DFT results

crystal	symmetry	functional	result
Ba3 O2 Se1	P-3m1, trigonal	DFT-PBEsol	unit cell volume 150.3 Å³; number of atoms in the cell 6
Ir2 Sc3 Zn1	P4/mmm, tetragonal	DFT-PBEsol	unit cell volume (6 atoms) 100.6 Å³
Co1 P2 Zr3	Pnma, orthorhombic	DFT-r2SCAN	unit cell volume (Z = 4) 401.0 Å³; volume per atom 16.71 Å³
Ge2 Li1 N3	Cmc2$_{1}$, orthorhombic	DFT-PBE	unit cell volume 273.8 Å³; number of atoms in the cell 24
LaTh3CN3	Pm-3m	DFT-HSE06	unit cell volume (Z = 1) 143.1 Å³
Bi1 Ge1 Sb3 Se7	P3m1, trigonal	rVV10	unit cell volume 333.2 Å³; number of atoms in the cell 12
Li2 Mg1 Se4 Sn1	I-4, tetragonal	DFT-HSE06	unit cell volume (16 atoms) 412.4 Å³; volume per atom 25.78 Å³
B1 VC	-	DFT-PBEsol	unit cell volume (Z = 4) 69.90 Å³
CdSiP$_{2}$ chalcopyrite	-	DFT-r2SCAN	unit cell volume 339.9 Å³; number of atoms in the cell 16
Na2BiSbO6	Pnn2	DFT-r2SCAN	unit cell volume 262.6 Å³; number of atoms in the cell 20
Ag2CuSbSe4	I-4	DFT-r2SCAN	unit cell volume 413.0 Å³; number of atoms in the cell 16; volume per atom 25.81 Å³
C2 Y3	P-3m1, trigonal	DFT-r2SCAN	unit cell volume 106.4 Å³; number of formula units Z 1; volume per atom 21.29 Å³